First-principles data

| formula | space group | method | result |
|---|---|---|---|
| Na2O2 | P-62m | PET-OMat (a learned potential that was trained on PBE), at its own relaxed structure and not DFT's | volume of the unit cell 154.0 Å³; number of formula units Z 3 |
| ZnCd2Se3 | I4/mmm | rev-vdW-DF2 | conventional cell volume (Z = 2) 263.1 Å³ |
| MgZnTe2 | R3m | PBEsol | unit-cell volume (hexagonal axes) 367.2 Å³; number of formula units Z 3; volume per atom 30.60 Å³ |
| Au2AgRbSe2 | C2/m | HSE06 | cell volume 390.4 Å³; number of atoms in the cell 12 |
| Sr4STe2Se | Cmmm | MACE-MPA-0+D3(BJ) (machine-learned potential) | volume of the conventional unit cell 520.7 Å³; number of formula units Z 2 |
| AlNi4Ce | Cmmm | r²SCAN | volume of the unit cell (Z = 2) 168.5 Å³; volume per atom 14.04 Å³ |
| PbAgLa | P63mc | HSE06 | unit cell volume (Z = 2) 165.5 Å³ |
| Mn8P2Sb5As | Cm | PBEsol | unit cell volume (32 atoms) 495.9 Å³ |
| MgCa4Sr | P4/mmm | PET-MAD-S 1.6 (machine-learned potential) | unit-cell volume (6 atoms) 249.1 Å³ |
| WN | R-3m | PBE | cell volume V (hexagonal axes, 12 atoms) 191.6 Å³ |
| CaP2S4 | I4/m | r²SCAN | unit-cell volume (Z = 2) 337.7 Å³ |
| CeRh4B4 | P42/nmc | r²SCAN | unit-cell volume 213.3 Å³; number of formula units Z 2; volume per atom 11.85 Å³ |